Compound, Space group, Functional, Result
intermetallic MoNi2Zn, "P4/mmm, no. 123", DFT (PBEsol), unit cell volume (Z = 1) 48.46 Å³; volume per atom 12.11 Å³
Nb8Cu, I4/mmm, DFT (r2SCAN), unit cell volume (18 atoms) 313.2 Å³